Simulation summary

According to r2SCAN+rVV10, C7H4N2O2Se (space group P2_1, #4) has an electron effective mass along b of 7.5 m_e and an electron effective mass at 2° from the a axis of 22 m_e.

At the r²SCAN level, AgZnRhF6 (space group P-31c) shows an electron effective mass in the ab plane of 6.9 m_e and an electron mass parallel to the c-axis of 5.0 m_e.